DFT results

Calculations on AuK5CS (space group R3m) with PBE (remark: doubtful) yield a cell volume (hexagonal axes) of 938.5 Å³, a number of formula units Z of 3 and a volume per atom of 39.10 Å³.
With PBEsol, we obtain for Rh2CdO4 (space group Fd-3m) a cell volume of 675.4 Å³, a number of atoms in the cell of 56 and a volume per atom of 12.06 Å³.
Calculations on Al2ScB5As8 (space group Cm) with r2SCAN yield a cell volume (32 atoms) of 551.4 Å³ and a volume per atom of 17.23 Å³.
With LDA, we obtain for CuCdLa2 (space group P4/mmm) a cell volume (4 atoms) of 101.7 Å³.
Calculations on C15 Al2Lu with r2SCAN yield a cell volume (Z = 8) of 457.1 Å³.
Calculations on YRhAl4Ge2 (space group R-3m) with r2SCAN yield a cell volume (hexagonal axes, 24 atoms) of 459.0 Å³.
Calculations on CdP2O6N2H6 (space group P-3) with r2SCAN+D4 yield a cell volume of 156.4 Å³ and a number of atoms in the cell of 17.
With MACE-MPA-0 (machine-learned potential), we obtain for CoMoNbTi (space group F-43m) a cell volume (Z = 4) of 241.2 Å³ and a volume per atom of 15.07 Å³.